- Ba3Sc2S6 [I4/mmm]: HSE06 + spin-orbit coupling undoped conductivity over relaxation time (a, 900 K) 5.4e-05 ×10¹⁸ per Ω m s
- Co2Si-type Sr2Ge: r2SCAN + spin-orbit coupling (remark: The undoped crystal's own electrons and holes change the coefficient by 10 μV/K or more up to 10¹⁸ per cm³ at 600 K and up to 10¹⁹ at 900 K, and the second set's often at heavier doping and lower temperature too. Those values, of which some even have their sign reversed, hang on the gap, and on giving electrons and holes the same relaxation time. r2SCAN usually makes a gap too narrow) undoped conductivity over relaxation time (600 K) 0.0096 ×10¹⁸ per Ω m s, undoped conductivity over relaxation time (900 K) 0.15 ×10¹⁸ per Ω m s
- Sr3Co(CN)3 [P6_3/m]: r2SCAN + spin-orbit coupling (remark: The undoped crystal's own electrons and holes change the coefficient by 10 μV/K or more up to 10¹⁸ per cm³ at 900 K, and the second set's often at heavier doping and lower temperature too. Those values hang on the gap, and on giving electrons and holes the same relaxation time. r2SCAN usually makes a gap too narrow. HSE06 gives these bands a gap of 1.68 eV) undoped conductivity over relaxation time (900 K) 0.0065 ×10¹⁸ per Ω m s
- Lu3BC3 [Cmcm]: r2SCAN + spin-orbit coupling (remark: The undoped crystal's own electrons and holes change the coefficient by 10 μV/K or more up to 10²¹ per cm³ at 300 K, up to 10²¹ at 600 K and up to 10²¹ at 900 K, and the second set's often at heavier doping and lower temperature too. Those values, of which some even have their sign reversed, hang on the overlap, and on giving electrons and holes the same relaxation time. r2SCAN can close a real gap) undoped conductivity over relaxation time (300 K) 87 ×10¹⁸ per Ω m s, undoped conductivity over relaxation time (600 K) 88 ×10¹⁸ per Ω m s, undoped conductivity over relaxation time (900 K) 90 ×10¹⁸ per Ω m s
- ZrPdGe [Pnma]: HSE06 + spin-orbit coupling undoped conductivity over relaxation time (a, 300 K) 16 ×10¹⁸ per Ω m s, undoped conductivity over relaxation time (a, 600 K) 18 ×10¹⁸ per Ω m s, undoped conductivity over relaxation time (a, 900 K) 21 ×10¹⁸ per Ω m s, undoped conductivity over relaxation time (b, 300 K) 28 ×10¹⁸ per Ω m s, undoped conductivity over relaxation time (b, 600 K) 33 ×10¹⁸ per Ω m s, undoped conductivity over relaxation time (b, 900 K) 40 ×10¹⁸ per Ω m s
- In2Se3 [P-3m1]: HSE06 + spin-orbit coupling undoped conductivity over relaxation time (600 K) 0.065 ×10¹⁸ per Ω m s, undoped conductivity over relaxation time (900 K) 0.76 ×10¹⁸ per Ω m s
- trigonal GeSb4Te7: r2SCAN + spin-orbit coupling (remark: The undoped crystal's own electrons and holes change the coefficient by 10 μV/K or more up to 10¹⁸ per cm³ at 300 K, up to 10¹⁹ at 600 K and up to 10²⁰ at 900 K, and the second set's often at heavier doping and lower temperature too. Those values hang on the gap, and on giving electrons and holes the same relaxation time. r2SCAN usually makes a gap too narrow. HSE06 gives these bands a gap of 0.10 eV) undoped conductivity over relaxation time (600 K) 1.5 ×10¹⁸ per Ω m s, undoped conductivity over relaxation time (900 K) 3.7 ×10¹⁸ per Ω m s
- PrCd3P3 [P6_3/mmc]: HSE06 undoped conductivity over relaxation time (a, 600 K) 0.00087 ×10¹⁸ per Ω m s, undoped conductivity over relaxation time (a, 900 K) 0.038 ×10¹⁸ per Ω m s